formula  space group  theory  remark  result
NbNiAl2  #119  r²SCAN  -  volume of the unit cell 116.2 Å³; number of atoms in the cell 8
TiW2Pt2Al3  P4mm  r²SCAN-L  -  cell volume V (8 atoms) 122.1 Å³
Ga3PAs2  P3m1  GGA-PBEsol  -  unit cell volume 130.6 Å³; number of atoms in the cell 6
Cd3PbS3Se  #123  GGA-PBEsol  -  unit cell volume 175.3 Å³; number of formula units Z 1
Li2CaThTe4  #10  r²SCAN  -  volume of the unit cell (Z = 1) 244.2 Å³
In2CuO4  I4/mmm  SevenNet-l3i5 (machine-learned potential)  -  cell volume V 167.3 Å³; number of formula units Z 2
CuPt-type Ga2AsSb  -  GGA-PBE  doubtful  unit cell volume (hexagonal axes) 323.6 Å³; number of formula units Z 3
monoclinic gallium(III) sulfide  -  r²SCAN+rVV10  -  unit cell volume 428.6 Å³; number of atoms in the cell 20; volume per atom 21.43 Å³
HfFeGe  P-62m  r²SCAN  -  volume of the unit cell (9 atoms) 140.2 Å³
SrLaGe4  #191  LDA  -  unit cell volume (6 atoms) 140.5 Å³
Li6TiSi  #129  r²SCAN  -  volume of the unit cell 280.0 Å³; number of atoms in the cell 16; volume per atom 17.50 Å³
HfZn2  #164  r²SCAN  -  conventional cell volume (Z = 2) 98.33 Å³
B2P2O7F2  #147  r²SCAN  -  unit-cell volume 143.3 Å³; number of formula units Z 1; volume per atom 11.02 Å³
In5Se2S4  #166  r²SCAN+rVV10  -  conventional cell volume (hexagonal axes) 776.8 Å³; number of formula units Z 3
BeZnGe2As4  #121  r²SCAN  -  volume of the unit cell (16 atoms) 336.8 Å³
SnSiO4  #109  SevenNet-l3i5 (machine-learned potential)  -  unit cell volume (24 atoms) 248.2 Å³; volume per atom 10.34 Å³
In2(CN2)3  #167  r²SCAN+rVV10  -  unit-cell volume (hexagonal axes, Z = 6) 917.4 Å³; volume per atom 13.90 Å³
SrCaCd2Sn2  #156  PET-OMAD-S (machine-learned potential)  -  conventional cell volume 160.3 Å³; number of formula units Z 1
BaMg5Ni2  Immm  r²SCAN  -  unit cell volume 359.7 Å³; number of formula units Z 2
Li3Ag3Sn2  Pmm2  GGA-PBE  -  volume of the conventional unit cell (8 atoms) 147.4 Å³
In4GaAs4Sb  #160  HSE  -  volume of the unit cell (hexagonal axes) 860.2 Å³; number of atoms in the cell 30; volume per atom 28.67 Å³
Li2PdCl6  #12  vdW-DF-cx  -  unit cell volume (Z = 2) 418.7 Å³; volume per atom 23.26 Å³
Y3CuAg2  #123  vdW-DF3-opt1  -  unit cell volume 132.1 Å³; number of formula units Z 1
BaCoIO6  P312  GGA-PBE  -  unit cell volume 132.9 Å³; number of atoms in the cell 9